Crystal	Symmetry	Theory	Result
Au3CuNi2Sn2	Amm2	DFT-PBEsol	volume of the unit cell (Z = 2) 260.3 Å³
metaboric acid	P2_12_12_1	r2SCAN+rVV10	cell volume V 110.2 Å³; number of atoms in the cell 16
D022 zirconium trialuminide	-	DFT-r2SCAN	cell volume (Z = 2) 139.7 Å³; volume per atom 17.46 Å³
Zr2SSe3	P-1	rev-vdW-DF2	unit-cell volume 304.2 Å³; number of formula units Z 2
HgGeS	Pmn2_1	r2SCAN+rVV10	conventional cell volume (12 atoms) 293.8 Å³
WMo2Mn	F-43m	MS2	volume of the unit cell 230.5 Å³; number of formula units Z 4
Y6WO12	R-3	PET-OMAD-S (machine-learned potential)	cell volume V (hexagonal axes) 756.1 Å³; number of atoms in the cell 57; volume per atom 13.27 Å³
LuRhAu2	P4/mmm	DFT-HSE06	unit cell volume (4 atoms) 70.31 Å³
Nb3In	Pm-3n	DFT-PBEsol	unit cell volume 145.4 Å³; number of atoms in the cell 8
Mn7Co	Cmmm	DFT-PBEsol	unit cell volume 173.1 Å³; number of formula units Z 2
TiNi2In	Fm-3m	PET-OMAD-S (machine-learned potential)	unit cell volume (Z = 4) 220.3 Å³
K2PdBr2Cl2	C2	r2SCAN+rVV10	unit cell volume 416.9 Å³; number of atoms in the cell 14; volume per atom 29.78 Å³